r²SCAN run on Mn3CrP4 (Pm) finished: cell volume = 109.0 Å³, number of atoms in the cell = 8
r2SCAN+rVV10 run on GaInSe3 (Cc) finished: cell volume = 535.2 Å³, number of formula units Z = 4, volume per atom = 26.76 Å³